Computed values

Within HSE, a defect pair of vanadium on the Si site and Mg on the Si site in 4H-SiC (remark: shallow levels aren't counted) is found to have a most positive stable charge state of 1 e and a q_min (most negative stable charge) of -2 e.